DFT results

According to HSE06, the point defect F_{O} in amorphous HfSiO4 (mean of the individual site values) (remark: this method missed its lab check; a learned potential made the glass) has an unrelaxed charge transition level from E_VBM, 0 → +1 in the 0 geometry of 3.08 eV, an unrelaxed charge transition level, energy below E_CBM, 0 → +1 in the 0 geometry of 2.88 eV, an unrelaxed charge transition level from E_VBM, -1 → 0 in the -1 geometry of 2.77 eV and an unrelaxed charge transition level, energy below E_CBM, -1 → 0 in the -1 geometry of 3.20 eV.
According to HSE06, the point defect Ni_{Zn} in amorphous InGaZnO4 (mean of the individual site values) (remark: this method missed its lab check; a learned potential made the glass; only 3 of 6 sites gave a value) has an unrelaxed charge transition level from E_VBM, +2 → +1 in the +2 geometry of 1.36 eV and an unrelaxed charge transition level, energy below E_CBM, +2 → +1 in the +2 geometry of 1.34 eV.
At the HSE06 level, the point defect F_{O} in amorphous Al2MgO4 (mean of the individual site values) (remark: this method missed its lab check; a learned potential made the glass; only 1 of 6 sites gave a value) shows an unrelaxed charge transition level from E_VBM, -1 → 0 in the -1 geometry of 2.61 eV and an unrelaxed charge transition level, energy below E_CBM, -1 → 0 in the -1 geometry of 2.73 eV.
According to HSE06, the point defect Nb_{Ta} in amorphous Ta2O5 (mean of the individual site values) (remark: this method missed its lab check; a learned potential made the glass; often inside a band) has an unrelaxed charge transition level from E_VBM, 0 → -1 in the 0 geometry of 4.97 eV and an unrelaxed charge transition level, energy below E_CBM, 0 → -1 in the 0 geometry of -0.08 eV.
At the HSE06 level, the point defect Al_{Sc} in amorphous Sc2O3 (mean of the individual site values) (remark: this method missed its lab check; a learned potential made the glass; only 1 of 6 sites gave a value) shows an unrelaxed charge transition level from E_VBM, +1 → 0 in the +1 geometry of 2.45 eV, an unrelaxed charge transition level, energy below E_CBM, +1 → 0 in the +1 geometry of 3.07 eV, an unrelaxed charge transition level from E_VBM, -1 → 0 in the -1 geometry of 2.82 eV and an unrelaxed charge transition level, energy below E_CBM, -1 → 0 in the -1 geometry of 2.69 eV.
At the HSE06 level, Ir on La's site in amorphous La2O3 (mean over sites) (remark: this method missed its lab check; a learned potential made the glass; only 2 of 4 sites gave a value) shows an unrelaxed charge transition level from E_VBM, 0 → -1 in the 0 geometry of 3.65 eV and an unrelaxed charge transition level, energy below E_CBM, 0 → -1 in the 0 geometry of 1.22 eV.
At the HSE06 level, As on Al's site in amorphous HfAl2O5 (mean over sites) (remark: this method missed its lab check; a learned potential made the glass) shows an unrelaxed charge transition level from E_VBM, +2 → +1 in the +2 geometry of 5.18 eV, an unrelaxed charge transition level, energy below E_CBM, +2 → +1 in the +2 geometry of 0.55 eV, an unrelaxed charge transition level from E_VBM, +1 → +2 in the +1 geometry of 0.18 eV, an unrelaxed charge transition level, energy below E_CBM, +1 → +2 in the +1 geometry of 5.55 eV, an unrelaxed charge transition level from E_VBM, +1 → 0 in the +1 geometry of 3.45 eV and an unrelaxed charge transition level, energy below E_CBM, +1 → 0 in the +1 geometry of 2.28 eV.
According to HSE06, the point defect Mn_{Ti} in amorphous TiO2 (mean of the individual site values) (remark: this method missed its lab check; a learned potential made the glass; only 2 of 6 sites gave a value) has an unrelaxed charge transition level from E_VBM, 0 → +1 in the 0 geometry of 0.31 eV, an unrelaxed charge transition level, energy below E_CBM, 0 → +1 in the 0 geometry of 3.96 eV, an unrelaxed charge transition level from E_VBM, -1 → -2 in the -1 geometry of 4.24 eV and an unrelaxed charge transition level, energy below E_CBM, -1 → -2 in the -1 geometry of 0.03 eV.
At the HSE06 level, the point defect Gd_{La} in amorphous La2Si2O7 (mean of the individual site values) (remark: this method missed its lab check; a learned potential made the glass; only 2 of 6 sites gave a value) shows an unrelaxed charge transition level from E_VBM, -1 → 0 in the -1 geometry of 3.99 eV and an unrelaxed charge transition level, energy below E_CBM, -1 → 0 in the -1 geometry of 1.97 eV.